| crystal | symmetry | case | functional | remark | result |
|---|---|---|---|---|---|
| YGa2 | No. 74 | - | DFT-r2SCAN | - | nearest neighbours (Ga–Ga) 2.55 Å; nearest neighbours (Y–Ga) 3.10 Å |
| SrRuFeB2 | I-4m2 | - | DFT (LDA) | - | density of states within about 0.2 eV of the Fermi level 0.690 states/eV per atom; spin polarisation near the Fermi level -20.73 %; largest spin moment on one atom 1.113 μB |
| NiRuRh | No. 44 | - | DFT-r2SCAN | - | permittivity at 633 nm (ε1) -33; permittivity at 633 nm (ε2) 40 |
| double perovskite lanthanum magnesium titanate(010) surface | - | - | DFT-r2SCAN | - | surface energy 1.26 J/m² |
| MgSc2V2O8 | C2 | - | r2SCAN+U | - | electron density of states mass 7.1 m_e; effective density of conduction states at 300 K 4.8e+20 per cm³; distance to the next conduction band of its spin 0.02 eV; distance to the conduction bottom of the other spin 0.75 eV; hole mass 6.0 m_e; hole density of states mass 5.1 m_e |
| LaRh2P | No. 63 | - | DFT-r2SCAN | - | electrons per atom (filled shells, La 5d) 2.1; band centre from the Fermi level (filled shells, La 5d) -2.96 eV; electrons per atom (filled shells, La 4f) 0.2; band centre from the Fermi level (filled shells, La 4f) -2.09 eV; electrons per atom (filled shells, Rh 4d) 8.3; band centre from the Fermi level (filled shells, Rh 4d) -3.02 eV |
| Cr2GaC (chromium gallium carbide) | No. 166 | - | DFT-r2SCAN | - | plasma frequency 2.39 eV; rms Fermi velocity 2.44 ×10⁵ m/s; resistivity times mean free path 24.2 ×10⁻¹⁶ Ω m²; lowest plasma frequency 1.47 eV; highest plasma frequency 2.74 eV; resistivity times mean free path along best axis 19.4 ×10⁻¹⁶ Ω m² |
| Rb2AgPSe4 | No. 2 | - | r2SCAN+rVV10 | - | electron density of states mass 0.55 m_e; effective density of conduction states at 300 K 1e+19 per cm³; distance to the next conduction band 0.28 eV; hole mass 1.6 m_e; hole density of states mass 2.5 m_e; effective density of valence states at 300 K 1e+20 per cm³ |
| Mn2IrH6 | No. 166 | - | DFT-r2SCAN | - | net magnetic moment 0.00 μB per atom |
| La3FeInS7 | P63 | - | r2SCAN and HSE06 | - | largest shear thickness coupling k2 8.8 %; largest clamped film e31f 0.80 C/m²; largest harvesting figure 3.3 GPa |
| Ti5RuFe4 | No. 123 | - | DFT-PBEsol | - | formation energy -0.52 eV per atom |
| Sr2FeTaO6 | No. 123 | +3% (001) biaxial strain, out-of-plane dimension fixed | PBEsol+DMFT | - | largest lasting moment of a d shell in the paramagnet 4.669 μB; largest instantaneous moment of a d shell 4.701 μB |
| La2TiIr4Ge3 | No. 115 | neutral missing iridium atom (site 2 of 3), simulation box of 30 atoms | DFT-PBEsol | - | density of states within about 0.4 eV of the Fermi level 0.705 states/eV per atom |
| BaGe4O9 (barium tetragermanate) | No. 150 | temp. 300 K | DFT-r2SCAN | - | median speed (heat carriers along the best direction) 1.6 km/s; median lifetime (heat carriers along the best direction) 7.6 ps |
| AlP (110) contacted by RuAl | - | - | DFT-r2SCAN | - | interface energy 0.93 J/m² |
| Cu3Ge (100) deposited on TiO2 (101) (P42/mnm) | - | - | r2SCAN+rVV10 with HSE06 band edges | this method failed a lab check: a barrier's change between two metals on one substrate | electron barrier 0.557 eV; hole barrier 2.82 eV |
| HfNbCu | No. 129 | - | DFT-r2SCAN | - | density 10.86 g/cm³; energy above competing phases 20 meV/atom; cohesive energy 5.68 eV/atom; states at Fermi level 0.77 per eV per atom |
| Y3WO6(BO3) | P63 | at 300 K | DFT-r2SCAN | - | cubic forces at classical thermal displacements percent of harmonic 14; four phonon percent of heat carrying phonons scattering 6; tunnelling percent of conductivity 20 |
| Ba2HfTiN4 | No. 99 | - | DFT-r2SCAN | - | elastic constant (C11) 180 GPa; elastic constant (C12) 128 GPa; elastic constant (C13) 72.6 GPa; elastic constant (C33) 132 GPa; elastic constant (C44) 36.6 GPa; elastic constant (C66) 118 GPa |
| LaCu2In5 | No. 71 | - | DFT-r2SCAN | - | colour CIELAB (L*) 86; colour CIELAB (a*) 0.00; colour CIELAB (b*) 2; colour CIELAB (C*) 2 |
| C26H42Si2 | No. 2 | - | r2SCAN+rVV10 | - | mean Bader charge (Si) 2.89 e; mean Bader charge (H) 0.00 e |
| TaRuRhNi | No. 47 | - | MACE-MPA-0 (machine-learned potential) | without LO-TO splitting | highest zone-center phonon frequency 214 cm⁻¹ |
| ScCu3Zn2 | No. 194 | - | DFT-r2SCAN | - | plasma frequency 5.64 eV; rms Fermi velocity 5.98 ×10⁵ m/s; resistivity times mean free path 9.75 ×10⁻¹⁶ Ω m²; lowest plasma frequency 5.60 eV; highest plasma frequency 5.71 eV; resistivity times mean free path along best axis 9.08 ×10⁻¹⁶ Ω m² |
| K2Mn(SeO4)2·2H2O | P-1 | - | r2SCAN+U | without LO-TO splitting | highest zone-center phonon frequency 3554 cm⁻¹ |